## CdHgZnS3 [Pmm2, no. 25], H_i^{×} defect, 24-atom cell, from the pure elements
r²SCAN+D4 results
remark: doubtful: it includes the strain energy of another functional's geometry
defect formation enthalpy ΔH_f: 1.57 eV

## La2Au3Zn6 [P-62m, no. 189]
DFT-r2SCAN results
reflectivity (450 nm): 58 %
reflectivity (550 nm): 63 %
reflectivity (633 nm): 67 %
reflectivity (650 nm): 66 %

## LaCoIr [C2/m]
r²SCAN + spin-orbit coupling results
orbital moment μ_L of La for b-axis magnetisation: -0.002 Bohr magnetons
orbital moment μ_L of Co for b-axis magnetisation: 0.093 Bohr magnetons

## ScTaFeRu [P4mm, no. 99]
DFT-r2SCAN results
imaginary part of the interband dielectric function at 3 eV: 23
imaginary part of the interband dielectric function at 5 eV: 15

## ordered TiTe0.5Se1.5 [Pm, no. 6]
r²SCAN+rVV10 results
occupation n_3d per Ti atom: 2.7
band center ε_3d − E_F of occupied Ti states: -2.88 eV
occupation n_5s per Te atom: 1.8
band center ε_5s − E_F of occupied Te states: -11.13 eV
occupation n_5p per Te atom: 4.3
band center ε_5p − E_F of occupied Te states: -2.64 eV

## U2AsPS2 [P4/nmm, no. 129], 1 + 1 superlattice
DFT-r2SCAN results
density of states N(E) averaged over approximately E_F ± 0.4 eV: 0.825 states/eV per atom
spin polarization near E_F: 76.93 %
largest local spin magnetic moment μ_spin: 2.484 Bohr magnetons

## Ag4Al3 [Immm, no. 71], +1% biaxial strain in the (001) plane
DFT-PBEsol results
lowest zone-center optical phonon frequency (negative if imaginary): 52.90 cm⁻¹

## AgCu2SbS4 [I-42m, no. 121], Sr_Ag defect, in the growth that favours it most
r²SCAN with HSE06 band edges results
defect formation energy with E_F halfway between the VBM and CBM: 1.46 eV